Computed values

| Crystal | Symmetry | Functional | Result |
|---|---|---|---|
| rock-salt HfC | Fm-3m | optB88-vdW | conventional cell volume (8 atoms) 100.8 Å³ |
| wurtzite CdTe | P6₃mc, hexagonal | MACE-MPA-0 (machine-learned potential) | conventional cell volume (4 atoms) 147.4 Å³ |
| Mg₂OSe | I4̄2d, tetragonal | DFT (r2SCAN) | conventional cell volume (Z = 4) 281.6 Å³ |
| tungsten arsenide (WAs) | Cmcm, orthorhombic | r2SCAN+SOC | conventional cell volume (24 atoms) 380.9 Å³ |